First-principles data

crystal & symmetry & theory & result \\
\hline
InGaAs2 & P4/nmm & r2SCAN+SOC & unit-cell volume 176.4 Å³; number of atoms in the cell 8 \\
InBNAs & P-6m2 & PBE+D3(BJ) & cell volume V (4 atoms) 71.88 Å³ \\
ScZrNi2 & Amm2 & r²SCAN & cell volume V 131.1 Å³; number of formula units Z 2 \\
Rb2TlInBr6 & Fm-3m & r2SCAN+rVV10 & volume of the unit cell (Z = 4) 1502 Å³; volume per atom 37.56 Å³ \\
CsScInTe3 & P21/m & r2SCAN+rVV10 & volume of the unit cell (12 atoms) 440.2 Å³; volume per atom 36.68 Å³ \\
Li5TaO5 & C2/m & PET-MAD-S 1.6 (machine-learned potential) & volume of the conventional unit cell (Z = 2) 212.9 Å³; volume per atom 9.679 Å³ \\
Cu2BeZrTe4 & P-42m & HSE06 & cell volume V (8 atoms) 218.9 Å³ \\
Sn7S2Se5 & R-3m & GGA-PBE & unit-cell volume (hexagonal axes, 42 atoms) 1133 Å³; volume per atom 26.97 Å³ \\
PtGeSi & Imm2 & LAK & volume of the unit cell (6 atoms) 100.4 Å³; volume per atom 16.74 Å³ \\
LiScMg2Sn2 & P-4m2 & r2SCAN+rVV10 & conventional cell volume (6 atoms) 152.1 Å³ \\
Li9Nb3Cd2 & P4/mmm & GGA-PBEsol & unit cell volume (14 atoms) 251.9 Å³ \\
Hf4Al3 & P6/mmm & r²SCAN & cell volume V 133.2 Å³; number of atoms in the cell 7 \\
MgBeSi2As2P2 & C2 & PET-OMAD-S (machine-learned potential) & cell volume 315.9 Å³; number of formula units Z 2; volume per atom 19.74 Å³ \\
Ga2NP & P3m1 & MACE-MPA-0 (machine-learned potential) & unit cell volume (Z = 1) 64.41 Å³; volume per atom 16.10 Å³ \\
ordered NbSnTe0.5S2.5Se & Cm & rev-vdW-DF2 & volume of the unit cell (24 atoms) 577.8 Å³ \\
GeSn3C4 & Pmm2 & rev-vdW-DF2 & cell volume V (8 atoms) 125.7 Å³; volume per atom 15.72 Å³ \\